## Cs2HfF6 in #164, strontium dopant on a cesium site (Sr_Cs)
r2SCAN with HSE06 band edges results
remark: further charges may be stable
unpaired electrons (charge +1): 0.00
unpaired electrons (charge 0): 1

## zincite (ZnO), lithium dopant on a zinc site (Li_Zn)
r2SCAN with HSE06 band edges results
remark: further charges may be stable
unpaired electrons (charge 0): 1
unpaired electrons (charge -1): 0.00

## LaY3O6 in #5, fluorine dopant on an oxygen site (F_O), Wyckoff position 4c at (0.16, 0.41, 0.02)
r2SCAN with HSE06 band edges results
remark: further charges may be stable
unpaired electrons (charge +1): 0.00
unpaired electrons (charge 0): 1

## SrMgSi in #62, nitrogen dopant on a silicon site (N_Si)
r2SCAN with HSE06 band edges results
unpaired electrons (charge +1): 0.00
unpaired electrons (charge 0): 1

## Ba3Lu4O9 in R32, O vacancy, site 9d at 0.55 0 0
r2SCAN with HSE06 band edges results
remark: further charges may be stable; The perfect crystal gains by a distortion that a defect or a carrier set off in another calculation, so it is probably unstable at 0 K, and these numbers are for the undistorted form; From another starting structure this defect rearranged the whole cell, so a lower form exists, its energies are upper limits, and its levels may be wrong
unpaired electrons (charge +2): 0.00
unpaired electrons (charge +1): 1
unpaired electrons (charge 0): 0.00

## BaZnSnS4 in #43, nickel dopant on a tin site (Ni_Sn), 16b site (0.07, 0.38, 0.29)
r2SCAN+rVV10 with HSE06 band edges results
remark: further charges may be stable
unpaired electrons (charge +2): 4
unpaired electrons (charge +1): 1
unpaired electrons (charge -1): 3
unpaired electrons (charge -2): 2

## xenotime YPO4 in I41/amd, Ca on Y's site
r2SCAN with HSE06 band edges results
remark: further charges may be stable
unpaired electrons (charge 0): 1
unpaired electrons (charge -1): 0.00

## Cu2CdSiTeSe3 in #8, tellurium monovacancy (V_Te)
r2SCAN with HSE06 band edges results
unpaired electrons (charge +2): 0.00
unpaired electrons (charge 0): 0.00
unpaired electrons (charge -1): 1

## Ca4Si2O7F2 in P21/c, Si vacancy, site 4e at 0.23 0.19 0.63
r2SCAN with HSE06 band edges results
unpaired electrons (charge +3): 1
unpaired electrons (charge +2): 0.00
unpaired electrons (charge +1): 1
unpaired electrons (charge 0): 0.00
unpaired electrons (charge -2): 0.00
unpaired electrons (charge -4): 0.00

## AgC6F5 in #63, sulfur dopant on a fluorine site (S_F), Wyckoff position 8g (0.24, 0.4, 0.25)
r2SCAN+rVV10 with HSE06 band edges results
unpaired electrons (charge 0): 1
unpaired electrons (charge -1): 0.00

## LuBi(BO3)2 in #148, boron monovacancy (V_B)
r2SCAN with HSE06 band edges results
unpaired electrons (charge +3): 2
unpaired electrons (charge +2): 1
unpaired electrons (charge +1): 0.00
unpaired electrons (charge 0): 1
unpaired electrons (charge -1): 0.00
unpaired electrons (charge -3): 0.00

## Ba2Bi2O5 in #14, fluorine dopant on an oxygen site (F_O), site multiplicity 4, Wyckoff letter e, coordinates 0.31 0.73 0.96
r2SCAN with HSE06 band edges results
unpaired electrons (charge +1): 0.00
unpaired electrons (charge 0): 1
unpaired electrons (charge -1): 0.00